{"compound": "trigonal BaHInPb", "space_group": "No. 156", "method": "r²SCAN+rVV10", "distance to the next valence band [eV]": 0.00}
{"compound": "monoclinic GeK2O15Si6", "space_group": "No. 9", "method": "DFT-r2SCAN", "distance to the next valence band [eV]": 0.00}
{"compound": "Sr4AsI5", "space_group": "C2/m", "method": "r²SCAN+rVV10", "distance to the next valence band [eV]": 0.16}
{"compound": "Ga3AsSe3", "space_group": "Cm", "method": "r²SCAN+rVV10", "distance to the next valence band [eV]": 0.77}
{"compound": "Ba3Mo2O6N2", "space_group": "R-3m", "method": "DFT-r2SCAN", "distance to the next valence band [eV]": 0.00}
{"compound": "hexagonal pentafluorophosphorane", "space_group": "No. 194", "method": "r²SCAN+rVV10", "distance to the next valence band [eV]": 0.00}
{"compound": "monoclinic Ba4S3Se", "space_group": "No. 10", "method": "r²SCAN+rVV10", "distance to the next valence band [eV]": 0.26}
{"compound": "monoclinic Cs2O5Se2", "space_group": "No. 8", "method": "r²SCAN+rVV10", "distance to the next valence band [eV]": 0.16}
{"compound": "PbLaInCl6", "space_group": "P-31c", "method": "r²SCAN+rVV10", "distance to the next valence band [eV]": 0.00}
{"compound": "KMg2Cd2As3", "space_group": "R-3m", "method": "r²SCAN+rVV10", "distance to the next valence band [eV]": 0.00}
{"compound": "NaAg2PO4", "space_group": "I-42m", "method": "DFT-r2SCAN", "distance to the next valence band [eV]": 1.45}
{"compound": "B2 rubidium iodide", "method": "r²SCAN+rVV10", "distance to the next valence band [eV]": 1.02}
{"compound": "monoclinic HoRb2TbTe4", "space_group": "No. 10", "method": "r²SCAN+rVV10", "distance to the next valence band [eV]": 0.00}
{"compound": "α-potassium yttrium double tungstate", "method": "DFT-r2SCAN", "distance to the next valence band [eV]": 0.02}